Simulation summary

* Ru3Ba gate electrode on a-Al2O3: r2SCAN meta-GGA (remark: a learned potential made the glass) vacuum work function of the electrode cleaved from the insulator 2.24 eV, work of separation W_sep without relaxation 1.33 J/m2
* CaH4As2O8 (P-1): r2SCAN meta-GGA convex hull distance ΔE_hull 23 meV atom⁻¹, cohesive energy of the solid 4.22 eV/atom, ρ 3.28 g/cc
* Fm-3m TaN (100)/P63mc CdSe (10-10) junction: r2SCAN+rVV10 (remark: this method failed a lab check: work of separation) work of separation per unit area 0.96 J/m2
* NdRh2Ge2 (I4/mmm): r2SCAN meta-GGA real part ε_1 of the complex permittivity for 633 nm light -0.45, optical dielectric constant (imaginary part, 633 nm) 16
* CaHf(BO3)2 (R-3): HSE06 hybrid DFT theoretical smallest direct band-gap energy E_g,dir 6.99 eV, theoretical band gap in the presence of spin-orbit coupling 6.97 eV
* BaPtIrO6 (P312): r2SCAN meta-GGA rms displacement of O along c at 298 K 0.115 Å, root mean square atomic displacement (O, ⊥ c, 298 K) 0.094 Å
* Sr2CeMgS5 (Cmc21): r2SCAN shifted to the HSE06 gap theoretical blueshift of the absorption onset from the bandgap 0.44 eV, direct optical absorption onset E_onset at 10 μm⁻¹ 2.67 eV, direct-transition absorption coefficient α(589 nm) 0.00 per μm, photovoltaic efficiency limit of a 0.5 μm film from direct optical transitions 12.4 %
* Sr2CaZn (P4/mmm), V(Ca)[0], Ca-rich limit: r2SCAN meta-GGA ΔE_f without atomic relaxation 1.11 eV
* Sr2Mg15Ag2 (R-3m): r2SCAN meta-GGA Fermi-level DOS projected onto Sr 4d orbitals (per eV per Sr atom) 1.22, Fermi-level DOS projected onto Ag 4d orbitals (per eV per Ag atom) 0.030
* NbSnSSe3 (P3m1): rVV10 volume 23.7 Å³ per atom
* MgRuNi2C (P4/mmm): HSE06 hybrid DFT incompressibility 208 GPa
* Sr3CuPtO6(001) surface (C2/c), Sr-terminated, with O beneath, from the bulk band edges: r2SCAN meta-GGA surface IP 3.69 eV